Cs2Ba2STe2 (C2/m) / WC (remark: doubtful: it includes the strain energy of another functional's geometry) / heat of formation: -1.56 eV atom⁻¹
Ra2MnWO6 (Fm-3m) / r²SCAN+U / energy separation to the next valence band of the same spin: 0.00 eV
CuHg2BSe4 (I-4), temperature: 300 / HSE / c-axis lattice thermal conductivity at 300 K from the Boltzmann transport equation with HSE06: 0.83 W/(m K)
BiAs2S4 (P1), at 300 K / r²SCAN+rVV10 / lattice thermal conductivity along the a axis within a single 100 nm grain: 0.51 W/(m K) / b-axis lattice thermal conductivity of a single 100 nm grain: 0.54 W/(m K) / grain-interior phonon thermal conductivity parallel to c at 100 nm grain size: 0.48 W/(m K)
La3Pt2Sn7 (Cmmm) / r²SCAN / average Bader volume per La atom: 24.1 Å^3 / average Bader volume per Pt atom: 26.3 Å^3 / average Bader volume per Sn atom: 26.9 Å^3
Hf2VPt (P4/mmm), (110) surface, 9.2 Å film / vdW-DF2 (remark: doubtful: it includes the strain energy of another functional's geometry) / specific surface energy: 1.56 J/m^2
BaCaN (F-43m) / r²SCAN+rVV10 / heat of formation: -0.71 eV atom⁻¹
Zr4V2Ge5 (Ibam) / GGA-PBEsol / heat of formation: -0.77 eV atom⁻¹